Simulation summary

LiSc [No. 99]
functional: r2SCAN+D3(BJ)
unit cell volume: 172.0 Å³
number of atoms in the cell: 8

DyWB4 [Pbam]
functional: r²SCAN
unit cell volume (24 atoms): 253.4 Å³

RhCu6Au [No. 63]
functional: r²SCAN
unit cell volume: 401.9 Å³
number of formula units Z: 4

ZrSn2PtSe8 [No. 10]
functional: r2SCAN+D3(BJ)
unit cell volume (12 atoms): 305.0 Å³